Computed values

Li2PtIn [#216] by vdW-DF-cx -> unit cell volume (16 atoms) 258.0 Å³